Sr2Rh2Ge (No. 15); r²SCAN; unit cell volume (20 atoms): 456.6 Å³
HfZrNb2S8 (C2/m); r²SCAN; unit cell volume: 518.1 Å³; number of formula units Z: 2
Zr3AlC2 MAX phase (No. 194); MACE-MPA-0 (machine-learned potential); unit cell volume (12 atoms): 191.4 Å³
Ba15MnHf16O48 (No. 107); GGA-PBEsol; unit cell volume (Z = 2): 2298 Å³
Ti6SiC2 (No. 174); PET-MAD-S 1.6 (machine-learned potential); unit cell volume: 115.9 Å³; number of atoms in the cell: 9
niobium(III) nitride (No. 109); GGA-PBE; unit cell volume: 87.63 Å³; number of atoms in the cell: 8
lanthanum orthotantalate (No. 119); MACE-MPA-0 (machine-learned potential); unit cell volume (12 atoms): 197.4 Å³; volume per atom: 16.45 Å³
Sr2BeAl (No. 160); r2SCAN+rVV10; unit cell volume (hexagonal axes, Z = 3): 400.8 Å³
MnAl4N5 (I-4); r²SCAN; unit cell volume (Z = 2): 213.6 Å³; volume per atom: 10.68 Å³
TcAlGe (No. 107); r²SCAN; unit cell volume (Z = 2): 84.84 Å³; volume per atom: 14.14 Å³
K2PaI2Br4 (C2/m); r2SCAN+rVV10; unit cell volume (Z = 2): 686.5 Å³
CaAl2TiN4 (R-3m); HSE; unit cell volume (hexagonal axes): 265.7 Å³; number of atoms in the cell: 24
CaAu6P2 (No. 139); r2SCAN+rVV10; unit cell volume (18 atoms): 321.8 Å³
TmCo6Ge6 (No. 191); GGA-PBE; unit cell volume: 175.5 Å³; number of formula units Z: 1
Al2TiSn3Ta2O16 (No. 3); r²SCAN; unit cell volume: 259.2 Å³; number of formula units Z: 1
CdNi3O4 (Pm-3n); OFR2; unit cell volume (16 atoms): 157.7 Å³
SrLa2Te3 (No. 164); r2SCAN+rVV10; unit cell volume (6 atoms): 208.3 Å³; volume per atom: 34.72 Å³
GdNdO2 (No. 166); GGA-PBEsol; unit cell volume (hexagonal axes): 175.0 Å³; number of atoms in the cell: 12
BaZn2Pb3S6 (No. 12); GGA-PBEsol; unit cell volume (24 atoms): 556.7 Å³
Zn3Hg3Se5Te (No. 156); SG4; unit cell volume: 317.3 Å³; number of atoms in the cell: 12
EuPtTiTe5 (C2/m); r²SCAN; unit cell volume: 3021 Å³; number of formula units Z: 12; volume per atom: 31.47 Å³
Al2NP (No. 156); mBEEF; unit cell volume: 178.4 Å³; number of atoms in the cell: 12
HfSSe (No. 8); PET-OMat-S+D3(BJ) (machine-learned potential); unit cell volume (18 atoms): 414.5 Å³; volume per atom: 23.03 Å³
B11 ZrAg; r²SCAN; unit cell volume: 80.03 Å³; number of formula units Z: 2
In3BN2P2 (No. 115); r²SCAN; unit cell volume (8 atoms): 134.2 Å³
CaPtSn (No. 129); r²SCAN; unit cell volume (Z = 2): 146.8 Å³
HfPtS2Se2 (P2/m); DFT-LDA; unit cell volume (6 atoms): 124.5 Å³; volume per atom: 20.74 Å³
KAgCoO2 (P-1); PBE+U; unit cell volume: 368.6 Å³; number of formula units Z: 4
Sc3HF2Br3I3 (No. 8); rVV10; unit cell volume (Z = 2): 553.0 Å³
InPd4NiSn2 (No. 38); GGA-PBEsol; unit cell volume: 259.3 Å³; number of formula units Z: 2; volume per atom: 16.21 Å³
Ba2Au (No. 164); GGA-PBEsol; unit cell volume (Z = 1): 141.2 Å³
Sr2GaSbO6 (Fm-3m); r²SCAN; unit cell volume (40 atoms): 488.4 Å³